Computed values

In experiments on Na2Al2Si3O10·2H2O (Fdd2), the static permittivity is 5.5 (natrolite). When natrolite (Na2Al2Si3O10·2H2O) is calculated with r2SCAN, the static permittivity is 4.7. When AcBi2BrO4 in P4/mmm, #123 is calculated with r2SCAN, the field gradient Vzz (Bi) is -15.7 ×10²¹ V/m², the field gradient's asymmetry (Bi) is 0.00, the quadrupole coupling size (Bi) is 160 MHz, the highest NQR line (Bi) is 26.7 MHz, the field gradient Vzz (Ac) is -41.0 ×10²¹ V/m² and the field gradient's asymmetry (Ac) is 0.00. We ran HSE06 on a tin vacancy in BeMgP4Sn2 in I-4, #82 (Wyckoff position 2d (0, 0.5, 0.75)) (remark: further charges may be stable) and found that its transition level above valence band (+2/0) is 0.25 eV and its transition level below conduction band (+2/0) is 1.62 eV. We ran r2SCAN+U on Ca2InMnO5 in P2_1, #4 and found that its electron density of states mass is 1.9 m_e, its effective density of conduction states at 300 K is 6.5e+19 per cm³, its distance to the next conduction band of its spin is 0.06 eV, its hole mass is 4.9 m_e, its hole density of states mass is 16 m_e and its effective density of valence states at 300 K is 1.7e+21 per cm³. When dithallium triselenide (Tl2Se3) in R-3m, #166 is calculated with r2SCAN+rVV10, the volume is 25.8 Å³/atom. When a neutral lithium vacancy in lithium tetrahydridoborate phase III (48-atom host supercell) is calculated with r2SCAN (remark: doubtful), the net spin moment of the cell is 1 μB. We ran TPSSh on C8H6Se2 in P21/c and found that its calculated band gap is 3.00 eV. When chromium gallium carbide (Cr2GaC) in P6_3/mmc, #194 (double counting: fixed, bands: pbesol, kelvin: 600) is calculated with PBEsol+DMFT at 600 K with a fixed double counting, the magnetic ions' share of the states at the poorer edge of the gap by DMFT, taken as 0 if there is no gap or a wide band sets it is 0.00 %. When Au2IrLa3Mg3 in P-62m, #189 is calculated with r2SCAN, the states at the Fermi level per eV per atom of its element (La 5d) is 1.28, the states at the Fermi level per eV per atom of its element (La 4f) is 0.15, the states at the Fermi level per eV per atom of its element (Ir 5d) is 0.37 and the states at the Fermi level per eV per atom of its element (Au 5d) is 0.063. When magnesium substituting for aluminum in ordered Ga0.25Al1.75O3 in R-3, #148 (Wyckoff site 18f, x = 0.0, y = 0.5, z = 0.15) is calculated with r2SCAN with HSE06 band edges (remark: further charges may be stable), the unpaired electrons (charge 0) is 1 and the unpaired electrons (charge -1) is 0.00. When Ag4GePd4 in I4/mmm, #139 is calculated with GAM, the density of states within about 0.2 eV of the Fermi level is 0.421 states/eV per atom. When selenium substituting for sulfur (next to 1 Cu and 1 S) in CsCuS4 in P2_12_12_1, #19 (1 of 32 replaced) is calculated with HSE06, the calculated widest gap near the Fermi level is 2.801 eV and the calculated gap between filled and empty levels is 2.801 eV. We ran GW (G0W0 from r2SCAN) on GeO8SnTi2 in Cmmm, #65 (in the unit cell of Hf2SnGeO8) and found that its calculated band gap is 2.68 eV. When Sc3MoO6 in R-3 is calculated with HSE06, the volume is 11.9 Å³/atom. We ran HSE06 on vacancy-assisted diffusion of substitutional aluminum on gallium sites in wurtzite gallium mononitride in P6_3mc, #186 (q=-3) and found that its migration barrier (within the (0 0 1) plane) is 2.28 eV and its top of the highest hop in which the guest moves is 2.28 eV. We ran HSE06 + spin-orbit coupling on hole carriers in B3O9ScSr3 in R-3, #148 (remark: The holes are so heavy that they may hop rather than move in bands, which the calculation assumes) and found that its Seebeck coefficient at 300 K (doping 1e+18 per cm³) is 772 μV/K, its Seebeck coefficient at 300 K (doping 1e+19 per cm³) is 574 μV/K, its Seebeck coefficient at 300 K (doping 1e+20 per cm³) is 375 μV/K and its Seebeck coefficient at 300 K (doping 1e+21 per cm³) is 173 μV/K. When BrC2Sc3 in P6_3/mmc, #194 is calculated with HSE06, the calculated least direct gap is 1.37 eV and the calculated band gap with spin-orbit coupling is 1.28 eV. We ran r2SCAN on Pd5Sc2Zn in Pbam, #55 and found that its mean Bader basin volume (Sc) is 9.8 Å³, its mean Bader basin volume (Pd) is 18.3 Å³ and its mean Bader basin volume (Zn) is 12.9 Å³. We ran r2SCAN-L on CrB-type HfAl in Cmcm and found that its calculated band gap is 0.00 eV. We ran TASK on CsH4Po4Rb3 in Imm2, #44 and found that its density of states within about 0.4 eV of the Fermi level is 0.433 states/eV per atom. We ran r2SCAN on BPrS3 in Pna2_1, #33 and found that its elastic constant (C44) is 40.1 GPa, its elastic constant (C55) is 35.3 GPa and its elastic constant (C66) is 28.0 GPa. We ran SevenNet-l3i5 (machine-learned potential) on Fe7Mn3Pd2Pt2 in P4mm, #99 (remark: not the ground state; without LO-TO splitting) and found that its top optical phonon is 370 cm-1. We ran r2SCAN on CoNiP2Ti4 in Pm, #6 and found that its mean Bader charge (Ti) is 1.40 e, its mean Bader charge (Co) is -1.26 e, its mean Bader charge (Ni) is -1.21 e and its mean Bader charge (P) is -1.56 e. We ran r2SCAN+U on NiGaCrO4 in Imma and found that its mean spins with what they induce (Ni) is 2 μB and its mean spins with what they induce (Cr) is 3 μB.